{"formula": "Zn5SeS4", "sg": "I-4m2", "case": "S on Zn's site, site 4e at 0 0 0.2, in the growth that favours it most", "xc": "r²SCAN with HSE06 band edges", "formation energy with the Fermi level at midgap [eV]": 2.53}
{"formula": "AgZn2GaO4", "sg": "I-42m", "case": "Zn on Ga's site, in equilibrium with the phases into which the crystal would decompose", "xc": "r²SCAN with HSE06 band edges", "formation energy with the Fermi level at midgap [eV]": 0.82}
{"formula": "LaRhO3", "sg": "Pnma", "case": "F on O's site, site 8d at 0.2 0.55 0.7, in the growth that favours it most", "xc": "r²SCAN with HSE06 band edges", "remark": "further charges may be stable", "formation energy with the Fermi level at midgap [eV]": 1.22}
{"formula": "CdErCsTe3", "sg": "Cmcm", "case": "Cd-site Dy (Dy_{Cd}), in the growth that favours it most", "xc": "r²SCAN+rVV10 with HSE06 band edges", "remark": "further charges may be stable", "formation energy with the Fermi level at midgap [eV]": 1.25}
{"formula": "TeSe", "sg": "P1", "case": "Se-site Sb (Sb_{Se}), site 1a at 0.73 0.77 0.84, in the growth that favours it most", "xc": "r²SCAN+rVV10 with HSE06 band edges", "remark": "further charges may be stable", "formation energy with the Fermi level at midgap [eV]": 0.63}
{"formula": "spinel ZnGa2O4", "sg": "Fd-3m", "case": "F on O's site, in the growth that favours it most", "xc": "r²SCAN with HSE06 band edges", "remark": "further charges may be stable", "formation energy with the Fermi level at midgap [eV]": -0.90}
{"formula": "SnAg2Te2S", "sg": "Cmc2_1", "case": "Sn-site Al (Al_{Sn}), in the growth that favours it most", "xc": "r²SCAN+rVV10 with HSE06 band edges", "remark": "further charges may be stable", "formation energy with the Fermi level at midgap [eV]": 0.79}
{"formula": "Ba2P2Se6", "sg": "P2_1/c", "case": "Se vacancy defect (Vac_{Se}), site 4e at 0.33 0.52 0.26, in the growth that favours it most", "xc": "r²SCAN+rVV10 with HSE06 band edges", "formation energy with the Fermi level at midgap [eV]": 0.58}
{"formula": "La2GaN3", "sg": "C2/c", "case": "N on Ga's site, in equilibrium with the phases into which the crystal would decompose", "xc": "r²SCAN with HSE06 band edges", "formation energy with the Fermi level at midgap [eV]": 4.86}
{"formula": "Al3GaN4", "sg": "Pm", "case": "Ga-site Fe (Fe_{Ga}), in the growth that favours it most", "xc": "r²SCAN with HSE06 band edges", "formation energy with the Fermi level at midgap [eV]": 1.39}
{"formula": "BaSi2O2N2", "sg": "Pbcn", "case": "N-site S (S_{N}), in the growth that favours it most", "xc": "r²SCAN with HSE06 band edges", "formation energy with the Fermi level at midgap [eV]": 3.29}
{"formula": "Nd4Na5Si4O16F", "sg": "I-4", "case": "Na-site Er (Er_{Na}), site 8g at 0.09 0.39 0.48, in the growth that favours it most", "xc": "r²SCAN with HSE06 band edges", "formation energy with the Fermi level at midgap [eV]": -0.89}
{"formula": "ScTeO3F", "sg": "Pnna", "case": "F antisite on the O site (F_{O}), site 8e at 0.06 0.55 0.59, in the growth that favours it most", "xc": "r²SCAN with HSE06 band edges", "formation energy with the Fermi level at midgap [eV]": 0.61}
{"formula": "KBOF2", "sg": "P21/c", "case": "interstitial H, in the growth that favours it most", "xc": "r²SCAN with HSE06 band edges", "formation energy with the Fermi level at midgap [eV]": 1.98}
{"formula": "rhombohedral WS2", "case": "S-site N (N_{S}), site 3a at 0 0 0.25, in the growth that favours it most", "xc": "r²SCAN+rVV10 with HSE06 band edges", "formation energy with the Fermi level at midgap [eV]": 0.77}
{"formula": "Zr7Sr2O16", "sg": "R-3", "case": "Sr-site Li (Li_{Sr}), in the growth that favours it most", "xc": "r²SCAN with HSE06 band edges", "formation energy with the Fermi level at midgap [eV]": 0.50}
{"formula": "ZrLu2O5", "sg": "Cmcm", "case": "O vacancy defect (Vac_{O}), site 8f at 0 0.05 0.62, in the growth that favours it most", "xc": "r²SCAN with HSE06 band edges", "formation energy with the Fermi level at midgap [eV]": -0.01}
{"formula": "Sn2Zn2As3P", "sg": "C2", "case": "As antisite on the P site (As_{P}), in the growth that favours it most", "xc": "r²SCAN+rVV10 with HSE06 band edges", "formation energy with the Fermi level at midgap [eV]": -0.01}
{"formula": "orthorhombic perovskite InPrO3", "case": "Pr-site Mg (Mg_{Pr}), in the growth that favours it most", "xc": "r²SCAN with HSE06 band edges", "formation energy with the Fermi level at midgap [eV]": 1.19}
{"formula": "LiC2O2", "sg": "C2/m", "case": "O-site Cl (Cl_{O}), site 4h at 0 0.26 0.5, in the growth that favours it most", "xc": "r²SCAN with HSE06 band edges", "remark": "further charges may be stable", "formation energy with the Fermi level at midgap [eV]": 1.73}
{"formula": "Ca3SrGe2", "sg": "Pmc2_1", "case": "Ca antisite on the Sr site (Ca_{Sr}), in the growth that favours it most", "xc": "r²SCAN with HSE06 band edges", "formation energy with the Fermi level at midgap [eV]": -0.01}
{"formula": "SnSrO3", "sg": "Cmcm", "case": "O-site N (N_{O}), site 8f at 0 0.37 0.55, in the growth that favours it most", "xc": "r²SCAN with HSE06 band edges", "remark": "further charges may be stable", "formation energy with the Fermi level at midgap [eV]": 2.91}
{"formula": "forsterite (Mg2SiO4)", "sg": "Pnma", "case": "Si-site Al (Al_{Si}), in the growth that favours it most", "xc": "r²SCAN with HSE06 band edges", "remark": "further charges may be stable", "formation energy with the Fermi level at midgap [eV]": 0.37}
{"formula": "Ag2Al2Te3S", "sg": "C2", "case": "interstitial H, in the growth that favours it most", "xc": "r²SCAN+rVV10 with HSE06 band edges", "formation energy with the Fermi level at midgap [eV]": 1.52}
{"formula": "Zr7Cu4S16", "sg": "R3m", "case": "Cu vacancy defect (Vac_{Cu}), site 3a at 0 0 0.12, in the growth that favours it most", "xc": "r²SCAN with HSE06 band edges", "remark": "further charges may be stable", "formation energy with the Fermi level at midgap [eV]": 0.56}
{"formula": "AgPO3", "sg": "P2_1/c", "case": "Li at an interstitial site (Li_{i}), in the growth that favours it most", "xc": "r²SCAN with HSE06 band edges", "remark": "further charges may be stable", "formation energy with the Fermi level at midgap [eV]": 1.25}
{"formula": "Tl2SiS3", "sg": "P-1", "case": "Tl antisite on the S site (Tl_{S}), site 2i at 0.13 0.51 0.23, in the growth that favours it most", "xc": "r²SCAN+rVV10 with HSE06 band edges", "remark": "further charges may be stable", "formation energy with the Fermi level at midgap [eV]": 1.35}
{"formula": "GaBiTe", "sg": "Cm", "case": "Te vacancy defect (Vac_{Te}), site 2a at 0.78 0 0.21, in the growth that favours it most", "xc": "r²SCAN+rVV10 with HSE06 band edges", "formation energy with the Fermi level at midgap [eV]": 1.57}
{"formula": "spinel Ge3N4", "case": "Ge-site Cr (Cr_{Ge}), site 8a at 0.12 0.12 0.12, in equilibrium with the phases into which the crystal would decompose", "xc": "r²SCAN with HSE06 band edges", "remark": "further charges may be stable", "formation energy with the Fermi level at midgap [eV]": 1.68}
{"formula": "MgCu2GeTe4", "sg": "I-42m", "case": "Mg-site Li (Li_{Mg}), in the growth that favours it most", "xc": "r²SCAN+rVV10 with HSE06 band edges", "formation energy with the Fermi level at midgap [eV]": -0.02}
{"formula": "Sr2Ge2Se5", "sg": "P21/c", "case": "Sb on Se's site, site 4e at 0.1 0.09 0.94, in the growth that favours it most", "xc": "r²SCAN+rVV10 with HSE06 band edges", "formation energy with the Fermi level at midgap [eV]": 1.29}
{"formula": "α-AgSbS2", "sg": "C2/c", "case": "Ag vacancy defect (Vac_{Ag}), site 4e at 0 0.49 0.25, in the growth that favours it most", "xc": "r²SCAN with HSE06 band edges", "formation energy with the Fermi level at midgap [eV]": 0.16}